Computed values

crystal, space group, case, functional, result
Mg2V3O8, C2/m, -, GW (G₀W₀@r2SCAN), Z factor at the valence band edge 0.66; quasiparticle weight at the conduction band minimum 0.68
CaAgP, "P-62m, No. 189", "Si-for-P substitution (Si_P), under growth conditions most conducive to the defect, on the 1a site at (0, 0, 0)", r2SCAN with HSE06 band edges, formation energy ΔE_f with the Fermi level at the center of the bandgap 0.57 eV
Cs3B6H12S4Br, "P6_3mc, No. 186", -, r2SCAN, root-mean-square displacement of Cs along one axis at 298 K 0.175 Å; root-mean-square displacement of B along one axis at 298 K 0.153 Å; root-mean-square displacement of H along one axis at 298 K 0.215 Å; root-mean-square displacement of S along one axis at 298 K 0.147 Å; root-mean-square displacement of Br along one axis at 298 K 0.170 Å
K5H4F, "R-3m, No. 166", sheared by +2.4% between the [0001] and [11-20] axes, r2SCAN0, "theoretical direct gap E_g,dir 5.733 eV"
Ti2Pt6B, "Fm-3m, No. 225", -, TM, volume 14.5 Å³ per atom
Zr0.267Sc0.733N, "Fm-3m, No. 225", random-alloy phase, r2SCAN, volume 11.5 Å³ per atom
LiPtIn2, "Fm-3m, No. 225", -, PBEsol, lowest optical-branch frequency at the BZ center (negative for an imaginary mode) 112.5 cm⁻¹; λ_ep 0.523; 300 K electron mean free path 11.52 nm
cubic KYb3F10, -, T = 300 K, r2SCAN, κ_ph 3.1 W m⁻¹ K⁻¹; κ_lat without phonon-isotope scattering 3.1 W m⁻¹ K⁻¹; lattice thermal conductivity at a crystallite size of 100 nm 2.4 W m⁻¹ K⁻¹; phonon thermal diffusivity 1.1 mm²/s; isochoric volumetric heat capacity 2.75 MJ/(m³ K); specific-heat-weighted anharmonic phonon linewidth in percent of frequency 3.5
Y3NS3, "Pnma, No. 62", -, r2SCAN shifted to the HSE06 gap, zero-frequency electronic refractive index 2.48; electronic contribution to the dielectric constant 6.15; real refractive index (589 nm) 2.63; zero-frequency electronic birefringence Δn(0) 0.008; optical anisotropy Δn (589 nm) 0.009; energy at which direct absorption first reaches 1 per micrometre 2.86 eV
CaAcGaO4, "I4mm, No. 107", -, r2SCAN+D3(BJ), lowest optical-branch frequency at the BZ center (negative for an imaginary mode) 103.9 cm⁻¹; average high-frequency dielectric constant 4.049; n_∞ (orientational average) 2.012; refractive index difference n_e − n_o 0.013
RbCoCl3, "P6_3/mmc, No. 194", -, r2SCAN+U+rVV10, electron effective mass for density of states calculations 18 m_e; effective density of states in the conduction band at room temperature 1.9e+21 per cm³; spacing of the two lowest conduction bands in the spin channel of the CBM 0.00 eV; effective mass of a hole (m*_h) 2.9 m_e; m_dh* 5.4 m_e; 300 K effective density of valence-band states N_V 3.2e+20 per cm³
TiTeSe, "P3m1, No. 156", -, r2SCAN+rVV10, "occupation n_4p per Se atom 4.5; selenium 4p band centre (filled states only, Fermi level at zero) -3.44 eV"